Calculated properties

Calculations on Pt in Fm-3m with DFT-PBE yield a volume of the unit cell of 62.73 Å³ and a number of atoms in the cell of 4.

With DFT-PBE, we obtain for orthorhombic ordered Cd0.25Zn0.75Te in Amm2, orthorhombic a volume of the unit cell of 495.0 Å³, a number of atoms in the cell of 16 and a volume per atom of 30.94 Å³.

With r²SCAN+U, we obtain for triclinic LaBi8Fe7(BO3)16 in P-1, triclinic a volume of the unit cell of 890.4 Å³, a number of atoms in the cell of 80 and a volume per atom of 11.13 Å³.

Calculations on tetragonal RuCuAl2 in P4/mmm, tetragonal with DFT-r2SCAN yield a volume of the unit cell of 52.48 Å³ and a number of atoms in the cell of 4.

Calculations on Zn3Sn3S4Se2 in C2/m with DFT-PBEsol yield a volume of the unit cell of 491.4 Å³ and a number of formula units Z of 2.

With PBE+U, we obtain for rhombohedral CuAg3SO in R3m, rhombohedral a volume of the unit cell (hexagonal axes, Z = 3) of 370.3 Å³.

Calculations on rhombohedral Ga2Al5As4Sb3 in R3m, rhombohedral with DFT-r2SCAN yield a volume of the unit cell (hexagonal axes) of 1072 Å³, a number of atoms in the cell of 42 and a volume per atom of 25.52 Å³.

With r²SCAN+rVV10, we obtain for orthorhombic BaZnGe in Cmcm, orthorhombic a volume of the unit cell of 325.8 Å³ and a number of formula units Z of 4.